| Crystal | Space group | Case | Theory | Result |
|---|---|---|---|---|
| lanthanum oxyselenide (La2O2Se) | #164 | electron transport | r2SCAN + spin-orbit coupling | thermoelectric power at 900 K and a carrier density of 1e+18 cm⁻³ -747 μV K⁻¹; thermoelectric power at 900 K and a carrier density of 1e+19 cm⁻³ -549 μV K⁻¹; thermoelectric power at 900 K and a carrier density of 1e+20 cm⁻³ -353 μV K⁻¹; thermoelectric power at 900 K and a carrier density of 1e+21 cm⁻³ -174 μV K⁻¹ |
| stannite copper cobalt tin sulphide | - | T/K = 600 | DFT-r2SCAN | upper cut-off frequency enclosing 50% of the integrated spectral thermal conductivity κ(ω) for 100 nm grains 50 cm^-1; upper cut-off frequency enclosing 90% of the integrated spectral thermal conductivity κ(ω) for 100 nm grains 92 cm^-1 |